Computed values

Compound; Space group; Method; Occupied P 3p band center relative to the Fermi level [eV]
C3Nb4P3Ta2; No. 15; r²SCAN; -4.42